According to PET-OMAD-S (machine-learned potential), galena (PbS) (Fm-3m) has a unit-cell volume of 205.9 Å³ and a number of formula units Z of 4.

At the DFT (PBEsol) level, SrCa5Ga4As8 (C2) shows a unit-cell volume (36 atoms) of 869.8 Å³.

According to BEEF-vdW, tetradymite (Te2Bi2S) (R-3m) has a unit-cell volume (hexagonal axes, 15 atoms) of 512.5 Å³.

According to r²SCAN+U, UO2Cl2 (uranyl dichloride) (Imma) has a unit-cell volume (Z = 8) of 1428 Å³.

At the DFT (PBEsol) level, Pd2NiGa (P4/mmm) shows a unit-cell volume of 53.18 Å³, a number of formula units Z of 1 and a volume per atom of 13.30 Å³.

At the DFT (PBE) level, CaHf(BO3)2 (R-3) shows a unit-cell volume (hexagonal axes, 30 atoms) of 347.1 Å³.

At the r²SCAN+rVV10 level, C6H15BrN2O4 (P21) shows a unit-cell volume (56 atoms) of 521.4 Å³.

According to PET-OMAD-S (machine-learned potential), CuScO2 (copper scandium oxide) (C2/m) has a unit-cell volume of 100.4 Å³, a number of formula units Z of 2 and a volume per atom of 12.55 Å³.

According to SevenNet-0 (machine-learned potential), CaLaFe4Ge4 (P4/mmm) has a unit-cell volume (Z = 1) of 175.5 Å³ and a volume per atom of 17.55 Å³.

At the PET-OMAD-S+D3(BJ) (machine-learned potential) level, Ga2AlAs3 (Cmc21) shows a unit-cell volume of 530.1 Å³ and a number of atoms in the cell of 24.

At the HSE06 hybrid DFT level, Zr3As4 (I-43d) shows a unit-cell volume (Z = 4) of 536.5 Å³.

According to r2SCAN meta-GGA, RbHf4Ta2N9 (Cmcm) has a unit-cell volume of 1037 Å³ and a number of atoms in the cell of 64.

At the DFT (PBEsol) level, CaMg3 (Fm-3m) shows a unit-cell volume of 406.7 Å³ and a number of atoms in the cell of 16.

At the DFT (PBEsol) level, ScInSe2 (R3m) shows a unit-cell volume (hexagonal axes) of 291.5 Å³ and a number of atoms in the cell of 12.

At the r2SCAN meta-GGA level, Sc2V4Co3C3 (C2/c) shows a unit-cell volume of 571.2 Å³ and a number of formula units Z of 4.

According to r2SCAN meta-GGA, Nb15Mn16Si (Fm-3m) has a unit-cell volume (Z = 4) of 1791 Å³.

According to BEEF-vdW, Cd3Hg2Se5 (Imm2) has a unit-cell volume (20 atoms) of 622.3 Å³.

At the MACE-MPA-0 (machine-learned potential) level, Sr4Hf4O11 (Amm2) shows a unit-cell volume (Z = 2) of 558.9 Å³.

According to r2SCAN meta-GGA, LiZnBO3 (P-1) has a unit-cell volume of 236.2 Å³, a number of formula units Z of 4 and a volume per atom of 9.840 Å³.

At the r2SCAN meta-GGA level, Ca2IrPtAl4 (Amm2) shows a unit-cell volume of 321.0 Å³, a number of atoms in the cell of 16 and a volume per atom of 20.06 Å³.

At the SevenNet-0 (machine-learned potential) level, Mg3CdZn4O8 (Pm) shows a unit-cell volume of 205.8 Å³ and a number of formula units Z of 1.

According to r2SCAN meta-GGA, LiBe3AlO5 (P63mc) has a unit-cell volume (Z = 2) of 146.4 Å³ and a volume per atom of 7.320 Å³.

According to r²SCAN+rVV10, SrBiSe2F (P4/nmm) has a unit-cell volume (Z = 2) of 248.8 Å³.

At the r2SCAN meta-GGA level, Au2CdSnS3Te (Cm) shows a unit-cell volume (Z = 2) of 425.7 Å³.